According to r2SCAN+U, ZnNi₂IrO₆ in R3, no. 146 has an rms displacement of Zn along c at 298 K of 0.096 Å, a r.m.s. amplitude of thermal vibration of Zn transverse to the c-axis at T = 298 K of 0.075 Å, an rms displacement of Ni along c at 298 K of 0.070 Å, a r.m.s. amplitude of thermal vibration of Ni transverse to the c-axis at T = 298 K of 0.064 Å, an rms displacement of Ir along c at 298 K of 0.057 Å and a r.m.s. amplitude of thermal vibration of Ir transverse to the c-axis at T = 298 K of 0.054 Å. According to r2SCAN, AgVOF4 in P21/c has an rms displacement of O along the a axis at 298 K of 0.169 Å, an rms displacement u_rms of O along [010] at T = 298 K of 0.171 Å, an rms displacement of O along c at 298 K of 0.180 Å, an rms displacement of F along the a axis at 298 K of 0.169 Å, an rms displacement u_rms of F along [010] at T = 298 K of 0.183 Å and an rms displacement of F along c at 298 K of 0.169 Å. According to r2SCAN, BeAs₂ in P2₁/c, no. 14 has an rms displacement of Be along the a axis at 298 K of 0.091 Å, an rms displacement u_rms of Be along [010] at T = 298 K of 0.091 Å, an rms displacement of Be along c at 298 K of 0.089 Å, an rms displacement of As along the a axis at 298 K of 0.078 Å, an rms displacement u_rms of As along [010] at T = 298 K of 0.077 Å and an rms displacement of As along c at 298 K of 0.077 Å. According to r2SCAN, ilmenite-type LiNbO₃ in R3̄, no. 148 has an rms displacement of Li along c at 298 K of 0.139 Å, a r.m.s. amplitude of thermal vibration of Li transverse to the c-axis at T = 298 K of 0.156 Å, an rms displacement of Nb along c at 298 K of 0.079 Å, a r.m.s. amplitude of thermal vibration of Nb transverse to the c-axis at T = 298 K of 0.072 Å, an rms displacement of O along c at 298 K of 0.091 Å and a r.m.s. amplitude of thermal vibration of O transverse to the c-axis at T = 298 K of 0.086 Å. At the r2SCAN level, benitoite-type BaSnSi₃O₉ shows an rms displacement of Ba along c at 298 K of 0.131 Å, a r.m.s. amplitude of thermal vibration of Ba transverse to the c-axis at T = 298 K of 0.092 Å, an rms displacement of Sn along c at 298 K of 0.060 Å, a r.m.s. amplitude of thermal vibration of Sn transverse to the c-axis at T = 298 K of 0.067 Å, an rms displacement of Si along c at 298 K of 0.069 Å and a r.m.s. amplitude of thermal vibration of Si transverse to the c-axis at T = 298 K of 0.064 Å. At the r2SCAN+rVV10 level, dashkovaite (C₂H₆MgO₆) shows an rms displacement of Mg along the a axis at 298 K of 0.108 Å, an rms displacement u_rms of Mg along [010] at T = 298 K of 0.115 Å, an rms displacement of Mg along c at 298 K of 0.109 Å, an rms displacement of H along the a axis at 298 K of 0.182 Å, an rms displacement u_rms of H along [010] at T = 298 K of 0.213 Å and an rms displacement of H along c at 298 K of 0.213 Å. At the r2SCAN level, Ba₂AuN₂ in C2/c, no. 15 shows an rms displacement of N along the a axis at 298 K of 0.125 Å, an rms displacement u_rms of N along [010] at T = 298 K of 0.119 Å and an rms displacement of N along c at 298 K of 0.117 Å. At the r2SCAN+rVV10 level, Na₂HPO₃·5H₂O in Pmn2₁, no. 31 shows an rms displacement of Na along the a axis at 298 K of 0.147 Å, an rms displacement u_rms of Na along [010] at T = 298 K of 0.143 Å, an rms displacement of Na along c at 298 K of 0.163 Å, an rms displacement of H along the a axis at 298 K of 0.198 Å, an rms displacement u_rms of H along [010] at T = 298 K of 0.179 Å and an rms displacement of H along c at 298 K of 0.185 Å. At the r2SCAN+rVV10 level, Rb₂YBiSe₄ in P2/m, no. 10 shows an rms displacement of Bi along the a axis at 298 K of 0.106 Å, an rms displacement u_rms of Bi along [010] at T = 298 K of 0.103 Å, an rms displacement of Bi along c at 298 K of 0.110 Å, an rms displacement of Se along the a axis at 298 K of 0.103 Å, an rms displacement u_rms of Se along [010] at T = 298 K of 0.098 Å and an rms displacement of Se along c at 298 K of 0.101 Å. According to r2SCAN, AgAuIn₂O₄ in P6̄m2, no. 187 has an rms displacement of O along c at 298 K of 0.082 Å and a r.m.s. amplitude of thermal vibration of O transverse to the c-axis at T = 298 K of 0.087 Å. According to r2SCAN+U, SrCo(SeO₄)₂ in R3̄, no. 148 has an rms displacement of O along c at 298 K of 0.117 Å and a r.m.s. amplitude of thermal vibration of O transverse to the c-axis at T = 298 K of 0.106 Å. According to r2SCAN+rVV10, K₂Sc₂SnS₆ in C2/m, no. 12 has an rms displacement of K along the a axis at 298 K of 0.144 Å, an rms displacement u_rms of K along [010] at T = 298 K of 0.145 Å, an rms displacement of K along c at 298 K of 0.116 Å, an rms displacement of Sc along the a axis at 298 K of 0.088 Å, an rms displacement u_rms of Sc along [010] at T = 298 K of 0.090 Å and an rms displacement of Sc along c at 298 K of 0.113 Å.